{"compound": "monoclinic Y6AuSe2S3", "space_group": "C2/m", "method": "r2SCAN", "electrons per atom (filled shells, Y 4d)": 2.2, "electrons per atom (filled shells, Au 5d)": 9.5, "band centre from the Fermi level (filled shells, Au 5d) [eV]": -5.40, "electrons per atom (filled shells, Se 4p)": 4.6, "band centre from the Fermi level (filled shells, Se 4p) [eV]": -4.83, "electrons per atom (filled shells, S 3p)": 4.7}
{"compound": "monoclinic La2NiAgZn", "space_group": "P2_1/m", "method": "r2SCAN", "electrons per atom (filled shells, Ag 4d)": 9.8, "band centre from the Fermi level (filled shells, Ag 4d) [eV]": -5.15, "electrons per atom (filled shells, Zn 3d)": 10, "band centre from the Fermi level (filled shells, Zn 3d) [eV]": -7.34}
{"compound": "orthorhombic CsInSiO4", "space_group": "Imm2", "method": "r2SCAN", "electrons per atom (filled shells, Si 3p)": 0.9, "band centre from the valence band top (filled shells, Si 3p) [eV]": -3.68, "electrons per atom (filled shells, O 2p)": 5.1, "band centre from the valence band top (filled shells, O 2p) [eV]": -1.93}
{"compound": "monoclinic NiPd2Sn4", "space_group": "C2/m", "method": "r2SCAN", "electrons per atom (filled shells, Sn 5p)": 2.5, "band centre from the Fermi level (filled shells, Sn 5p) [eV]": -3.19}
{"compound": "tetragonal Fe2RhCu", "space_group": "P4/mmm", "method": "r2SCAN", "electrons per atom (filled shells, Fe 3d)": 6.6, "band centre from the Fermi level (filled shells, Fe 3d) [eV]": -3.00, "electrons per atom (filled shells, Rh 4d)": 8.5, "band centre from the Fermi level (filled shells, Rh 4d) [eV]": -2.78, "electrons per atom (filled shells, Cu 3d)": 9.7, "band centre from the Fermi level (filled shells, Cu 3d) [eV]": -3.17}
{"compound": "monoclinic Ca2MgPtO6", "space_group": "C2/m", "method": "r2SCAN", "electrons per atom (filled shells, Pt 5d)": 7.1, "band centre from the Fermi level (filled shells, Pt 5d) [eV]": -5.29, "electrons per atom (filled shells, O 2p)": 5.1, "band centre from the Fermi level (filled shells, O 2p) [eV]": -2.59}
{"compound": "cubic Li3Mn4PaO12", "space_group": "Im-3", "method": "r2SCAN+U", "electrons per atom (filled shells, O 2p)": 4.9, "band centre from the valence band top (filled shells, O 2p) [eV]": -2.65}
{"compound": "ScNiAuZn", "space_group": "F-43m", "method": "r2SCAN", "electrons per atom (filled shells, Sc 3d)": 2.1, "band centre from the Fermi level (filled shells, Sc 3d) [eV]": -2.59, "electrons per atom (filled shells, Ni 3d)": 9.0, "band centre from the Fermi level (filled shells, Ni 3d) [eV]": -1.58, "electrons per atom (filled shells, Au 5d)": 9.6, "band centre from the Fermi level (filled shells, Au 5d) [eV]": -5.46}
{"compound": "orthorhombic Ti2NbSnN", "space_group": "Cmcm", "method": "r2SCAN", "electrons per atom (filled shells, Sn 5p)": 3.0, "band centre from the Fermi level (filled shells, Sn 5p) [eV]": -3.49, "electrons per atom (filled shells, N 2p)": 4.1, "band centre from the Fermi level (filled shells, N 2p) [eV]": -5.79}
{"compound": "triclinic C15H9F5N2O3", "space_group": "P-1", "method": "r2SCAN+rVV10", "electrons per atom (filled shells, N 2p)": 2.7, "band centre from the valence band top (filled shells, N 2p) [eV]": -6.23, "electrons per atom (filled shells, F 2p)": 5.2, "band centre from the valence band top (filled shells, F 2p) [eV]": -6.11}
{"compound": "La2CuAg3Sn4", "space_group": "P-4m2", "method": "r2SCAN", "electrons per atom (filled shells, Ag 4d)": 9.7, "band centre from the Fermi level (filled shells, Ag 4d) [eV]": -5.45, "electrons per atom (filled shells, Sn 5s)": 1.5, "band centre from the Fermi level (filled shells, Sn 5s) [eV]": -7.52, "electrons per atom (filled shells, Sn 5p)": 3.0, "band centre from the Fermi level (filled shells, Sn 5p) [eV]": -2.76}
{"compound": "monoclinic Cs2InAcBr6", "space_group": "P2_1/c", "method": "r2SCAN+rVV10", "electrons per atom (filled shells, Ac 5f)": 0.4, "band centre from the valence band top (filled shells, Ac 5f) [eV]": -1.99, "electrons per atom (filled shells, Br 4p)": 5.5, "band centre from the valence band top (filled shells, Br 4p) [eV]": -2.18}